First-principles data

When monoclinic GaAl3Te2Se2 (space group C2) is calculated with AM05, the cell volume V is 399.9 Å³, the number of formula units Z is 2 and the volume per atom is 24.99 Å³. When tetragonal In2PtRuMg2 (space group P4_2/nnm) is calculated with r²SCAN, the unit cell volume is 248.4 Å³ and the number of atoms in the cell is 12. When WMn (space group R-3m) is calculated with PET-OMat-S (machine-learned potential) (remark: not the ground state), the volume of the conventional unit cell (hexagonal axes, 6 atoms) is 83.95 Å³. We ran r²SCAN on Li3BeZn2As3 (space group P3m1) and found that its cell volume V (9 atoms) is 146.1 Å³. We ran PET-OMat-S (machine-learned potential) on BaAg5 (space group P6/mmm) and found that its volume of the unit cell (6 atoms) is 141.1 Å³. When Fe3Pt12Cu (space group P4/mmm) is calculated with GGA-PBEsol (remark: not the ground state), the unit cell volume (Z = 1) is 228.7 Å³. When Ag2CdGeS2Te2 (space group Fmm2) is calculated with SCAN+rVV10, the unit cell volume (Z = 4) is 853.9 Å³. When orthorhombic Zn2Hg3Te5 (space group Imm2) is calculated with PET-OMat-S (machine-learned potential), the cell volume is 675.5 Å³ and the number of formula units Z is 2. When trigonal ZnCd2SSe2 (space group P3m1) is calculated with r²SCAN, the unit cell volume is 153.4 Å³ and the number of formula units Z is 1. We ran r²SCAN on tetragonal VTaCu6Te8 (space group P-4m2) and found that its cell volume V is 417.7 Å³ and its number of formula units Z is 1. We ran PET-OMat-S (machine-learned potential) on CuAu-ordered AlGaN2 and found that its volume of the conventional unit cell is 44.76 Å³ and its number of formula units Z is 1. When CdSnTeO6 (space group P312) is calculated with GGA-PBEsol, the unit cell volume is 116.3 Å³, the number of atoms in the cell is 9 and the volume per atom is 12.92 Å³. We ran r²SCAN on pyrite PtN2 and found that its unit-cell volume is 112.0 Å³ and its number of atoms in the cell is 12. When B32 CdLi is calculated with GGA-PBE, the unit cell volume (16 atoms) is 305.8 Å³ and the volume per atom is 19.11 Å³. We ran rev-vdW-DF2 on orthorhombic InPdAu2 (space group Pmmm) and found that its unit-cell volume is 70.19 Å³ and its number of formula units Z is 1. We ran r²SCAN on wurtzite BP and found that its unit-cell volume is 46.69 Å³ and its number of atoms in the cell is 4.